First-principles data

HSE06+BSE predicts that LaTeO3F (P-1) (+1% uniaxial strain along [100]) (remark: doubtful) has an Eb^exc of the direct-exciton ground state of 1.245 eV, an energy of the lowest optically active exciton of 3.847 eV and a BSE refractive index at 589 nm of 1.904.
HSE06+BSE gives C2HgN2Se2 (P21/c) an Eb^exc of the direct-exciton ground state of 1.042 eV and an energy of the lowest optically active exciton of 2.646 eV.
HSE06+BSE gives cristobalite-type PNO (I212121) (-3% biaxial strain in (010), no Poisson relaxation) an Eb^exc of the direct-exciton ground state of 0.966 eV, an energy of the lowest optically active exciton of 6.177 eV and a BSE refractive index at 589 nm of 1.895.
HSE06+BSE predicts that Y2CN2O2 (P-3m1) has an Eb^exc of the direct-exciton ground state of 0.700 eV and a BSE refractive index at 589 nm of 2.043.
HSE06+BSE predicts that InMoO4F (C2/m) (at p = 6 GPa) has an Eb^exc of the direct-exciton ground state of 1.615 eV, an energy of the lowest optically active exciton of 4.123 eV and a BSE refractive index at 589 nm of 1.951.
HSE06+BSE predicts that Sc4GeO8 (C2/m) has an Eb^exc of the direct-exciton ground state of 0.625 eV, an energy of the lowest optically active exciton of 4.771 eV and a BSE refractive index at 589 nm of 2.060.
G0W0+BSE predicts that Ba2LaTaO6 (R-3) (+1.5% axial strain in the [1-100] direction) (remark: doubtful) has an Eb^exc of the direct-exciton ground state of 0.616 eV and a BSE refractive index at 589 nm of 2.205.
G0W0+BSE gives Ca2LaBiO6 (C2/m) (remark: doubtful) an Eb^exc of the direct-exciton ground state of 0.770 eV and a BSE refractive index at 589 nm of 2.104.
HSE06+BSE gives RbSrCO3F (P-6m2) (+2% biaxial strain in the (10-10) plane, other dimensions held) an Eb^exc of the direct-exciton ground state of 1.952 eV and a BSE refractive index at 589 nm of 1.603.
HSE06+BSE gives cubic double perovskite Sr2AlNbO6 ((111) biaxial strain, ε = +1%) an Eb^exc of the direct-exciton ground state of 0.710 eV and a BSE refractive index at 589 nm of 2.188.
HSE06+BSE gives Na2SO4 (I-42m) an Eb^exc of the direct-exciton ground state of 2.041 eV and a BSE refractive index at 589 nm of 1.501. As measured, Na2SO4 (thenardite) has a refractive index of 1.477 (single crystal, at 589 nm, optically anisotropic).
G0W0+BSE predicts that B2Cl3I3 (Pm) has an Eb^exc of the direct-exciton ground state of 2.605 eV, an energy of the lowest optically active exciton of 4.697 eV and a BSE refractive index at 589 nm of 1.684.
HSE06+BSE predicts that C7H9N (C2/c) (at p = 6 GPa) has an Eb^exc of the direct-exciton ground state of 1.843 eV, an energy of the lowest optically active exciton of 2.860 eV and a BSE refractive index at 589 nm of 2.014.
HSE06+BSE predicts that SrO2 (I4/mmm) (+2% uniaxial strain along [100]) has an Eb^exc of the direct-exciton ground state of 1.470 eV and a BSE refractive index at 589 nm of 1.885.
HSE06+BSE predicts that IF3 (P-1) has an Eb^exc of the direct-exciton ground state of 2.013 eV.
HSE06+BSE predicts that LaTaO4 (I41/a) (at p = 20 GPa) (remark: doubtful) has an Eb^exc of the direct-exciton ground state of 0.666 eV, an energy of the lowest optically active exciton of 5.727 eV and a BSE refractive index at 589 nm of 2.205.
HSE06+BSE predicts that PbZn2O3 (Immm) (at p = 10 GPa) has an Eb^exc of the direct-exciton ground state of 0.324 eV, an energy of the lowest optically active exciton of 2.615 eV and a BSE refractive index at 589 nm of 2.769.
HSE06+BSE gives YAgF4 (P4/mmm) an Eb^exc of the direct-exciton ground state of 2.126 eV, a reflectivity at 589 nm of 5.871 % and an index of refraction n for 589 nm light of 1.640.
HSE06+BSE predicts that wurtzite H4NF has an Eb^exc of the direct-exciton ground state of 2.092 eV, an energy of the lowest optically active exciton of 6.119 eV and a BSE refractive index at 589 nm of 1.393. When it is measured, the refractive index is 1.312 (solid, long-wavelength limit, n infinity).
HSE06+BSE gives CF5NS2 (P-1) (at p = 3 GPa) an Eb^exc of the direct-exciton ground state of 3.059 eV.
HSE06+BSE gives SrGa2B2O7 (R32) an Eb^exc of the direct-exciton ground state of 1.374 eV, an energy of the lowest optically active exciton of 4.368 eV and a BSE refractive index at 589 nm of 1.686.
HSE06+BSE predicts that AgTl2AlF6 (Fm-3m) has an Eb^exc of the direct-exciton ground state of 1.927 eV and a BSE refractive index at 589 nm of 1.865.
G0W0+BSE gives a (001)-oriented K2Pd3Te4 surface (Fmmm) (t_film = 6.7 Å) an Eb^exc of the direct-exciton ground state of 0.756 eV.
HSE06+BSE gives H5NBr2 (Imm2) an Eb^exc of the direct-exciton ground state of 0.950 eV, an energy of the lowest optically active exciton of 4.785 eV and a BSE refractive index at 589 nm of 1.828.
HSE06+BSE gives Ruddlesden–Popper Cs2CdCl4 an Eb^exc of the direct-exciton ground state of 0.932 eV, an energy of the lowest optically active exciton of 3.987 eV and a BSE refractive index at 589 nm of 1.854.
HSE06+BSE gives rutile-type ZrO2 (P42/mnm) an Eb^exc of the direct-exciton ground state of 0.396 eV and a BSE refractive index at 589 nm of 2.271. Experimentally, ZrO2 (phase not stated) has a refractive index of 2.13.
HSE06+BSE predicts that ilmenite-type NaNbO3 (R-3) has an Eb^exc of the direct-exciton ground state of 1.266 eV, an energy of the lowest optically active exciton of 4.564 eV and a BSE refractive index at 589 nm of 2.118.
G0W0+BSE predicts that wolframite-type ScTaO4 (-1.2% axial strain in the [010] direction) has an Eb^exc of the direct-exciton ground state of 0.676 eV and a BSE refractive index at 589 nm of 2.201.
HSE06+BSE predicts that β-SrGeP2O8 (uniaxial [010] strain of +1%, laterally clamped) has an Eb^exc of the direct-exciton ground state of 1.239 eV, an energy of the lowest optically active exciton of 5.797 eV and a BSE refractive index at 589 nm of 1.746.
HSE06+BSE gives Si2CN4 (Aea2) (+1% axial strain in the [010] direction) an Eb^exc of the direct-exciton ground state of 1.471 eV and a BSE refractive index at 589 nm of 1.901.
HSE06+BSE gives KHF2 (R-3m) an Eb^exc of the direct-exciton ground state of 2.447 eV, an energy of the lowest optically active exciton of 6.724 eV and a BSE refractive index at 589 nm of 1.360. Experiment gives KHF2 (I4/mcm) a refractive index of 1.327 (at 589 nm, least principal value).
HSE06+BSE gives hexagonal Be3N2 (+3% biaxial strain in (0001), no Poisson relaxation) an Eb^exc of the direct-exciton ground state of 0.322 eV, an energy of the lowest optically active exciton of 5.527 eV and a BSE refractive index at 589 nm of 2.242.